First-principles data

- LiB13C2 (Imma, no. 74): r2SCAN field gradient Vzz (Li) -0.114 ×10²¹ V/m², field gradient's asymmetry (Li) 0.29, quadrupole coupling size (Li) 0.110 MHz, highest NQR line (Li) 0.056 MHz, field gradient Vzz (C) -1.66 ×10²¹ V/m², field gradient's asymmetry (C) 0.18
- NaTlCl4 (I4_1/a, no. 88): r²SCAN+rVV10 field gradient Vzz (Na) 0.26 ×10²¹ V/m², field gradient's asymmetry (Na) 0.00, quadrupole coupling size (Na) 0.651 MHz, highest NQR line (Na) 0.325 MHz, field gradient Vzz (Tl) 12.8 ×10²¹ V/m², field gradient's asymmetry (Tl) 0.00
- Rb3AsSe4 (Pnma): r²SCAN+rVV10 field gradient Vzz (As) 2.07 ×10²¹ V/m², field gradient's asymmetry (As) 0.88, quadrupole coupling size (As) 15.6 MHz, highest NQR line (As) 8.74 MHz
- VCo2Ir (P4/mmm, no. 123): r2SCAN field gradient Vzz (V) 1.55 ×10²¹ V/m², field gradient's asymmetry (V) 0.00, quadrupole coupling size (V) 1.94 MHz, highest NQR line (V) 0.416 MHz, field gradient Vzz (Co) 1.96 ×10²¹ V/m²
- La2Ru2Ge2C (C2/m, no. 12): r2SCAN field gradient Vzz (C) -3.25 ×10²¹ V/m², field gradient's asymmetry (C) 0.23
- ScNi2Ag (P4/mmm, no. 123): r2SCAN field gradient Vzz (Sc) -0.23 ×10²¹ V/m², field gradient's asymmetry (Sc) 0.00, quadrupole coupling size (Sc) 1.25 MHz, highest NQR line (Sc) 0.268 MHz, field gradient Vzz (Ni) -3.61 ×10²¹ V/m², field gradient's asymmetry (Ni) 0.57
- Hf3Mo3AsP2 (P-62m, no. 189): r2SCAN field gradient Vzz (Hf) 13.7 ×10²¹ V/m², field gradient's asymmetry (Hf) 0.91, quadrupole coupling size (Hf) 1115 MHz, highest NQR line (Hf) 218 MHz, field gradient Vzz (Mo) 4.42 ×10²¹ V/m², field gradient's asymmetry (Mo) 0.61
- BaSrAu4 (Immm, no. 71): r2SCAN field gradient Vzz (Ba) 1.37 ×10²¹ V/m², field gradient's asymmetry (Ba) 0.37, quadrupole coupling size (Ba) 7.82 MHz, highest NQR line (Ba) 4.00 MHz, field gradient Vzz (Sr) -1.11 ×10²¹ V/m², field gradient's asymmetry (Sr) 0.69
- Tl2CoMnCl6 (P-1, no. 2): r²SCAN+U field gradient Vzz (Tl) -2.19 ×10²¹ V/m², field gradient's asymmetry (Tl) 0.38, field gradient Vzz (Co) 7.82 ×10²¹ V/m², field gradient's asymmetry (Co) 0.02, quadrupole coupling size (Co) 79.4 MHz, highest NQR line (Co) 17.0 MHz
- Ag5Au6Ge (Immm, no. 71): r2SCAN field gradient Vzz (Ge) 0.71 ×10²¹ V/m², quadrupole coupling size (Ge) 3.36 MHz, highest NQR line (Ge) 0.559 MHz
- BaHo4Si5O17 (P2_1/m, no. 11): r2SCAN field gradient Vzz (Ba) 9.67 ×10²¹ V/m², field gradient's asymmetry (Ba) 0.36, quadrupole coupling size (Ba) 55.2 MHz, highest NQR line (Ba) 28.2 MHz
- YCuGa (P6_3/mmc, no. 194): r2SCAN field gradient Vzz (Y) -1.69 ×10²¹ V/m², field gradient's asymmetry (Y) 0.00, field gradient Vzz (Cu) 6.29 ×10²¹ V/m², field gradient's asymmetry (Cu) 0.00, quadrupole coupling size (Cu) 33.5 MHz, highest NQR line (Cu) 16.7 MHz
- NaLiSnBr4 (Imma, no. 74): r²SCAN+rVV10 field gradient Vzz (Na) 0.31 ×10²¹ V/m², field gradient's asymmetry (Na) 0.43, quadrupole coupling size (Na) 0.788 MHz, highest NQR line (Na) 0.406 MHz, field gradient Vzz (Li) -0.046 ×10²¹ V/m², field gradient's asymmetry (Li) 0.78
- Ta3Pt2N (P4132): r2SCAN field gradient Vzz (Ta) 14.7 ×10²¹ V/m², field gradient's asymmetry (Ta) 0.44, quadrupole coupling size (Ta) 1130 MHz, highest NQR line (Ta) 237 MHz, field gradient Vzz (N) 0.88 ×10²¹ V/m², field gradient's asymmetry (N) 0.00
- Na2PtI6 (R-3, no. 148): r²SCAN+rVV10 field gradient Vzz (Na) 0.28 ×10²¹ V/m², field gradient's asymmetry (Na) 0.00, quadrupole coupling size (Na) 0.709 MHz, highest NQR line (Na) 0.355 MHz, field gradient Vzz (I) 78.8 ×10²¹ V/m², field gradient's asymmetry (I) 0.09
- BaAu2Zn2 (P4/nmm, no. 129): r2SCAN field gradient Vzz (Ba) -1.89 ×10²¹ V/m², field gradient's asymmetry (Ba) 0.00, quadrupole coupling size (Ba) 10.8 MHz, highest NQR line (Ba) 5.38 MHz
- CsRhF5 (Imma, no. 74): r2SCAN field gradient Vzz (Cs) 3.02 ×10²¹ V/m², field gradient's asymmetry (Cs) 0.44, quadrupole coupling size (Cs) 0.250 MHz, highest NQR line (Cs) 0.053 MHz, field gradient Vzz (Rh) -9.29 ×10²¹ V/m², field gradient's asymmetry (Rh) 0.14
- LiTl3F4 (Pmn2_1, no. 31): r2SCAN field gradient Vzz (Li) 0.066 ×10²¹ V/m², field gradient's asymmetry (Li) 0.65, quadrupole coupling size (Li) 0.064 MHz, highest NQR line (Li) 0.034 MHz
- BaAgZnSn2 (I-4m2, no. 119): r2SCAN field gradient Vzz (Ba) 2.48 ×10²¹ V/m², field gradient's asymmetry (Ba) 0.00, quadrupole coupling size (Ba) 14.2 MHz, highest NQR line (Ba) 7.09 MHz, field gradient Vzz (Ag) -3.99 ×10²¹ V/m², field gradient's asymmetry (Ag) 0.00
- GdAgSi (P-62m, no. 189): r2SCAN field gradient Vzz (Gd) 7.83 ×10²¹ V/m², field gradient's asymmetry (Gd) 0.43, quadrupole coupling size (Gd) 240 MHz, highest NQR line (Gd) 124 MHz, field gradient Vzz (Ag) -1.67 ×10²¹ V/m², field gradient's asymmetry (Ag) 0.21
- NaTlSrI4 (Imma, no. 74): r²SCAN+rVV10 field gradient Vzz (Sr) 4.31 ×10²¹ V/m², field gradient's asymmetry (Sr) 0.62, quadrupole coupling size (Sr) 31.8 MHz, highest NQR line (Sr) 5.13 MHz
- La3MgTi4O12 (P1, no. 1): r²SCAN+U field gradient Vzz (Mg) -2.01 ×10²¹ V/m², field gradient's asymmetry (Mg) 0.11, quadrupole coupling size (Mg) 9.67 MHz, highest NQR line (Mg) 2.89 MHz
- La8Zn2In (C2/m): r2SCAN field gradient Vzz (Zn) -2.17 ×10²¹ V/m², field gradient's asymmetry (Zn) 0.23, quadrupole coupling size (Zn) 6.41 MHz, highest NQR line (Zn) 1.90 MHz, field gradient Vzz (In) -6.07 ×10²¹ V/m², field gradient's asymmetry (In) 0.14
- Y4CSe3 (I4/mmm, no. 139): r2SCAN field gradient Vzz (C) -2.47 ×10²¹ V/m², field gradient's asymmetry (C) 0.00
- Cr(SO4)2 (C2/m, no. 12): r²SCAN+U+rVV10 field gradient Vzz (Cr) -4.48 ×10²¹ V/m², field gradient's asymmetry (Cr) 0.57, quadrupole coupling size (Cr) 16.3 MHz, highest NQR line (Cr) 8.56 MHz, field gradient Vzz (S) -5.18 ×10²¹ V/m², field gradient's asymmetry (S) 0.04
- Sc2CrInC (P4/mmm, no. 123): r2SCAN field gradient Vzz (C) -0.27 ×10²¹ V/m², field gradient's asymmetry (C) 0.00
- La2NiIr4Si3 (P-4m2, no. 115): r2SCAN field gradient Vzz (La) 3.22 ×10²¹ V/m², field gradient's asymmetry (La) 0.47, quadrupole coupling size (La) 16.0 MHz, highest NQR line (La) 3.36 MHz, field gradient Vzz (Ni) 0.00 ×10²¹ V/m²
- Cu5Ga2Al (I4/mmm): r2SCAN field gradient Vzz (Ga) -0.95 ×10²¹ V/m², field gradient's asymmetry (Ga) 0.00, quadrupole coupling size (Ga) 3.91 MHz, highest NQR line (Ga) 1.95 MHz, field gradient Vzz (Al) 0.29 ×10²¹ V/m², field gradient's asymmetry (Al) 0.00
- Rb3Dy2YS6 (C2/m, no. 12): r²SCAN+rVV10 field gradient Vzz (Y) 2.17 ×10²¹ V/m², field gradient's asymmetry (Y) 0.01
- Nb2VZn (P4/mmm): r2SCAN field gradient Vzz (Nb) 4.23 ×10²¹ V/m², field gradient's asymmetry (Nb) 0.00, quadrupole coupling size (Nb) 32.7 MHz, highest NQR line (Nb) 5.45 MHz, field gradient Vzz (V) 1.59 ×10²¹ V/m², field gradient's asymmetry (V) 0.00
- CrF4 (P2_1/c, no. 14): r²SCAN+U+rVV10 field gradient Vzz (Cr) 12.3 ×10²¹ V/m², field gradient's asymmetry (Cr) 0.45, quadrupole coupling size (Cr) 44.7 MHz, highest NQR line (Cr) 23.1 MHz
- antiperovskite Mg3AsN (Pm-3m, no. 221): r2SCAN field gradient Vzz (Mg) -4.67 ×10²¹ V/m², field gradient's asymmetry (Mg) 0.00, quadrupole coupling size (Mg) 22.5 MHz, highest NQR line (Mg) 6.74 MHz, field gradient Vzz (As) 0.00 ×10²¹ V/m², field gradient Vzz (N) 0.00 ×10²¹ V/m²